First-principles data

r2SCAN predicts that CaLaON (P4/mmm) has a La NQCC (absolute value) of 48.2 MHz, a highest La NQR frequency of 10.3 MHz, an oxygen electric field gradient (Vzz) of -3.26 ×10²¹ V/m², an EFG asymmetry (O) of 0.00, an O NQCC (absolute value) of 2.02 MHz and a highest O NQR frequency of 0.605 MHz.
PBEsol gives ordered Cd0.75Zn0.25Te (Amm2) (+1.5% uniaxial strain along [100]) a frequency of the lowest Γ-point optical mode (negative values denote imaginary frequencies) of 28.50 cm-1.
r2SCAN with HSE06 band edges predicts that a Cr dopant on a Li site in lithium tantalum niobium oxide Li4TaNb3O12 (R3) (site 3a at 0 0 0.5, in the growth that favours it most) (remark: further charges may be stable) has a defect formation energy at the valence band maximum (q = +5) of -12.28 eV, a defect formation energy at the valence band maximum (q = +4) of -10.96 eV, a defect formation energy at the valence band maximum (q = +3) of -9.56 eV, a defect formation energy at the valence band maximum (q = +2) of -7.69 eV and a defect formation energy at the valence band maximum (q = +1) of -3.41 eV.
r2SCAN predicts that the Sn 3d core level of PbSn3Te4 (Pm-3m) (reference: white tin, in space group 141) has a binding energy relative to the valence band maximum of 485.84 eV, a BE shift of 0.94 eV, an initial-state core-level shift of 0.66 eV and a relaxation contribution to the binding energy shift of 0.29 eV.
r2SCAN gives the cobalt gold germanide CoAuGe2 (R-3m) a DOS at the Fermi level (SOC included) of 0.39 per eV per atom.
r2SCAN predicts that SrLaMg4 (F-43m) has a colour parameter L* of 85, a CIE a* of 3, a b* value of 18 and a C* of 18.
HISS predicts that Fe4ZrSi3 (P4/mmm) has a bulk modulus B0 of 272 GPa.
ensemble Monte Carlo (on r2SCAN's valleys corrected by HSE06, with an input set by hand) gives chalcopyrite MgSnP2 (bands: hse06, direction: fastest, kelvin: 600, field: 100, length: 50, height: 0.6) (remark: with an input chosen by hand) a 600 K electron v_avg from x = 0 to 50 nm under an applied field of 100 kV/cm of 1.93 10⁷ cm/s and an electron mobility parallel to the electric field at 600 K (Monte Carlo) of 460 cm² V⁻¹ s⁻¹.